Formula & Space group & Method & Result & experiment \\
\hline
MoPd$_{12}$Au$_3$ & P4/mmm & r2SCAN meta-GGA & saturation magnetisation μ_0M_s 0.020 T; spin polarisation P(E$_F$) -21 % & - \\
KAgInF6 & C2 & r2SCAN meta-GGA & saturation magnetisation μ_0M_s 0.073 T & - \\
CaMn$_6$SiO$_{12}$ & I4$_1$/acd & r2SCAN+U & saturation magnetisation μ_0M_s 1.31 T & - \\
NaBr$_2$F$_8$ & I422 & r2SCAN meta-GGA & saturation magnetisation μ_0M_s 0.067 T; spin polarisation P(E$_F$) -100 % & - \\
ScTi$_2$Zn$_9$ & R$\bar{3}$m & r2SCAN meta-GGA & saturation magnetisation μ_0M_s 0.19 T; spin polarisation P(E$_F$) 0.0 % & - \\
EuNbF$_6$ & R$\bar{3}$m & r2SCAN meta-GGA & saturation magnetisation μ_0M_s 0.56 T & - \\
NaMn2CrCl8 & P2/m & r2SCAN+U & saturation magnetisation μ_0M_s 0.56 T & - \\
C2H7O8P2Yb & P-1 & r2SCAN+rVV10 & saturation magnetisation μ_0M_s 0.059 T & - \\
ferrosoferric oxide & P2$_1$ & r2SCAN+U & saturation magnetisation μ_0M_s 0.77 T & Fe3O4 (spinel, Fd-3m): saturation magnetisation = 0.6 T (298 K) \\
VCr$_{14}$Fe & Cmmm & r2SCAN meta-GGA & saturation magnetisation μ_0M_s 0.059 T; spin polarisation P(E$_F$) 53 % & - \\
Co$_2$CrGa & P4/mmm & r2SCAN meta-GGA & saturation magnetisation μ_0M_s 0.86 T; spin polarisation P(E$_F$) 62 % & Co2CrGa (Fm-3m): saturation moment per atom = 0.752 μB (spontaneous moment from magnetization) \\
barium chromate(V) & C2 & r2SCAN+U & saturation magnetisation μ_0M_s 0.11 T & - \\
BaCa14Mg & Amm2 & r2SCAN meta-GGA & saturation magnetisation μ_0M_s 0.006 T & - \\
C$_4$H$_6$Cl$_2$N$_2$OV & P$\bar{1}$ & r2SCAN+rVV10 & saturation magnetisation μ_0M_s 0.058 T & - \\
YbCd$_4$O(BO$_3$)$_3$ & Cm & r2SCAN meta-GGA & saturation magnetisation μ_0M_s 0.055 T & - \\
tungsten dioxide & P4$_2$/mnm & r2SCAN+U & saturation magnetisation μ_0M_s 0.67 T; spin polarisation P(E$_F$) 100 % & - \\